Simulation summary

formula & space group & functional & result \\
\hline
V$_2$ZrGe$_2$ & No. 127 & DFT (PBEsol) & volume of the unit cell (Z = 2) 154.5 Å³ \\
Bi$_2$MnZr$_3$Sc$_3$ & No. 189 & r2SCAN meta-GGA & volume of the unit cell (9 atoms) 211.7 Å³ \\
ordered Ba$_{1.5}$Sr$_{0.5}$NiAsO$_6$ & No. 115 & CHGNet 0.3.0 (machine-learned potential) & volume of the unit cell (20 atoms) 256.5 Å³ \\
BaSrSc4O8 & P-31m & DFT (PBEsol) & volume of the unit cell (14 atoms) 229.5 Å³ \\
Ta$_5$Ti & No. 12 & MACE-MPA-0 (machine-learned potential) & volume of the unit cell 216.4 Å³; number of atoms in the cell 12 \\
GaAuZn$_2$Se$_4$ & No. 38 & MACE-MPA-0 (machine-learned potential) & volume of the unit cell (16 atoms) 402.8 Å³; volume per atom 25.17 Å³ \\
BaPb$_2$SrHF$_7$ & No. 38 & SevenNet-0 (machine-learned potential) & volume of the unit cell 434.7 Å³; number of formula units Z 2 \\
Mo$_2$TiC$_2$ & No. 62 & DFT (PBEsol) & volume of the unit cell (20 atoms) 226.8 Å³ \\
YIn3N4 & Cmmm & DFT (PBE) & volume of the unit cell 215.6 Å³; number of atoms in the cell 16; volume per atom 13.48 Å³ \\
Mg2FeRuO6 & R3 & r2SCAN+U & volume of the unit cell (hexagonal axes, Z = 3) 307.2 Å³ \\
YLaGe & No. 8 & r2SCAN meta-GGA & volume of the unit cell (12 atoms) 348.4 Å³ \\
TcBi$_2$O$_5$ & No. 12 & r2SCAN meta-GGA & volume of the unit cell 471.7 Å³; number of atoms in the cell 32 \\